According to DFT (PBEsol), Ni$_5$Sn in #65 has a density of states within about 0.2 eV of the Fermi level of 1.405 states/eV per atom, a shear modulus (Hill average) of 74.32 GPa, a Young's modulus (Hill average) of 198.7 GPa, a Poisson's ratio (Hill average) of 0.337, a longitudinal speed of sound in a polycrystal of 5.570 km/s and a transverse speed of sound in a polycrystal of 2.764 km/s.